First-principles data

r2SCAN+SOC run on CrV2Se4S2 (space group P3m1) finished: local orbital moment on Cr for spin quantisation along the c axis = -0.047 Bohr magnetons
r2SCAN run on Ca2Pd6P (space group C2/m) finished: V/N = 17.4 Å^3/atom
r2SCAN run on Ce3AmO8 (space group R-3m) finished: V/N = 13.3 Å^3/atom
r2SCAN run on cubic RuTe2, calculated at 600 K finished: median mean free path of heat-carrying phonons = 28 nm, median v_g (heat carriers) = 2.5 km s⁻¹, median relaxation time τ of the heat carriers = 11 ps